Simulation summary

* Mn3Rh4Bi (R-3m): PBE with spin-orbit coupling, self-consistent anisotropy constant K from self-consistent PBE calculations 1.67 MJ/m³, MCA energy per magnetic site (SCF, PBE) 0.251 meV